Q: What does r2SCAN meta-GGA give for ScCoGa2 [Cmcm]?
A: The electronic density of states at the Fermi level N(EF) is 0.72 per eV per atom.

Q: What does r2SCAN meta-GGA give for Ba3Ir4Ge16 [I4/mmm]?
A: The electronic density of states at the Fermi level N(EF) is 0.48 per eV per atom.

Task: estimate the r2SCAN meta-GGA result for LaPdCuAu [R3m].
Answer: electronic density of states at the Fermi level N(EF) 0.35 per eV per atom

Q: What does r2SCAN meta-GGA give for Sr3In7Ga4 [C2/m]?
A: The electronic density of states at the Fermi level N(EF) is 0.34 per eV per atom.

Q: What does r2SCAN meta-GGA give for Hf2RuZn [P4/mmm]?
A: The electronic density of states at the Fermi level N(EF) is 0.28 per eV per atom.

Q: What does r2SCAN meta-GGA give for Pd5Ge [C2/m]?
A: The electronic density of states at the Fermi level N(EF) is 0.48 per eV per atom.

Q: What does r2SCAN meta-GGA give for Zr5O2 [C2/c]?
A: The electronic density of states at the Fermi level N(EF) is 0.34 per eV per atom.

Q: What does r2SCAN meta-GGA give for LaRu3B2 [P6/mmm]?
A: The electronic density of states at the Fermi level N(EF) is 0.62 per eV per atom.

Q: What does r2SCAN meta-GGA give for NbPdAuZn [P4mm]?
A: The electronic density of states at the Fermi level N(EF) is 0.48 per eV per atom.

Task: estimate the r2SCAN meta-GGA result for SrCaMg [I4mm].
Answer: electronic density of states at the Fermi level N(EF) 1.18 per eV per atom

Task: estimate the r2SCAN meta-GGA result for Sr3RhSn2 [Pnma].
Answer: electronic density of states at the Fermi level N(EF) 0.52 per eV per atom

Task: estimate the r2SCAN meta-GGA result for SrNi2Ge [P63/mmc].
Answer: electronic density of states at the Fermi level N(EF) 0.55 per eV per atom

Q: What does r2SCAN meta-GGA give for Ti3VNi2 [Pmma]?
A: The electronic density of states at the Fermi level N(EF) is 0.86 per eV per atom.

Q: What does r2SCAN meta-GGA give for BaPt4Sn4 [P42/n]?
A: The electronic density of states at the Fermi level N(EF) is 0.32 per eV per atom.

Q: What does r2SCAN meta-GGA give for Sc2PtCu [Fm-3m]?
A: The electronic density of states at the Fermi level N(EF) is 0.59 per eV per atom.

Task: estimate the r2SCAN meta-GGA result for Y6C2ON2 [C2/m].
Answer: electronic density of states at the Fermi level N(EF) 0.28 per eV per atom

Task: estimate the r²SCAN+rVV10 result for SnSb7 [Pm].
Answer: electronic density of states at the Fermi level N(EF) 0.26 per eV per atom

Task: estimate the r2SCAN meta-GGA result for Y2NiPt3Ga4 [P-4m2].
Answer: electronic density of states at the Fermi level N(EF) 0.53 per eV per atom

Q: What does r2SCAN meta-GGA give for Ba4PtIn [P21/m]?
A: The electronic density of states at the Fermi level N(EF) is 0.88 per eV per atom.

Q: What does r2SCAN meta-GGA give for TbFe2Al10 [Cmcm]?
A: The electronic density of states at the Fermi level N(EF) is 0.28 per eV per atom.

Task: estimate the r2SCAN meta-GGA result for Cu12Zn5Ga2 [C2/m].
Answer: electronic density of states at the Fermi level N(EF) 0.25 per eV per atom

Task: estimate the r2SCAN meta-GGA result for YSc2Au4Zn [R-3m].
Answer: electronic density of states at the Fermi level N(EF) 0.39 per eV per atom

Q: What does r2SCAN meta-GGA give for BiAlAsO6 [P-31c]?
A: The electronic density of states at the Fermi level N(EF) is 0.22 per eV per atom.

Task: estimate the r2SCAN meta-GGA result for HfTiAg4 [P4/mmm].
Answer: electronic density of states at the Fermi level N(EF) 0.34 per eV per atom

Q: What does r2SCAN meta-GGA give for TiMnIrZn [F-43m]?
A: The electronic density of states at the Fermi level N(EF) is 0.59 per eV per atom.

Task: estimate the r2SCAN meta-GGA result for TaNbCAs [P-3m1].
Answer: electronic density of states at the Fermi level N(EF) 0.31 per eV per atom

Q: What does r2SCAN meta-GGA give for CrTeS [F-43m]?
A: The electronic density of states at the Fermi level N(EF) is 0.53 per eV per atom.

Q: What does r2SCAN meta-GGA give for Sr2Pd4CuP3 [P-4m2]?
A: The electronic density of states at the Fermi level N(EF) is 0.48 per eV per atom.

Task: estimate the r2SCAN meta-GGA result for Ba5Al2Si7 [C2/m].
Answer: electronic density of states at the Fermi level N(EF) 0.35 per eV per atom

Task: estimate the r2SCAN meta-GGA result for Ta2Pd3Pt4 [C2/m].
Answer: electronic density of states at the Fermi level N(EF) 0.50 per eV per atom

Q: What does r2SCAN meta-GGA give for Sr3Cu2In7 [R-3m]?
A: The electronic density of states at the Fermi level N(EF) is 0.41 per eV per atom.

Task: estimate the r2SCAN meta-GGA result for Mo2P3 [P-6m2].
Answer: electronic density of states at the Fermi level N(EF) 0.18 per eV per atom